According to r2SCAN+rVV10, amorphous Zn49Ge22Hf17Sn12 oxide (remark: a learned potential made the glass) has a density of 6.336 g/cm³, a Young's modulus of 106.719 GPa, a mean coordination of the cations of 4.959, a mean bond length of 1.992 Å and a formation energy of -2.093 eV/atom.
According to r2SCAN, V$_3$Rh$_2$Ir$_3$ (Immm) has a shear modulus of 132 GPa, a Young's modulus of 343 GPa, a Poisson ratio of 0.30, a density of 14.2 g/cm³, a hydrostatic bulk modulus of 282 GPa and a universal anisotropy index of 0.87.